1. tetragonal TaVSe₅ (I4mm): TPSS (remark: another spin order may be lower) total magnetic moment 0.96 μB/formula unit
2. tetragonal Ta₂Se (P4/nmm): optB86b-vdW total magnetic moment 0.00 μB/formula unit
3. Ir2NbAl (Fm-3m): PBEsol total magnetic moment 0.00 μB/formula unit
4. tetragonal EuCu₂Ga₂ (P4/nmm): r2SCAN (remark: another spin order may be lower) total magnetic moment 7.02 μB/formula unit